At the RPBE against the same mixture relaxed again level, Mo1 N2 Ni1 in P6₃/mmc (compare: mixture) shows an E_RPBE(compound) − E_RPBE(competing-phase mixture) of 211 meV per atom.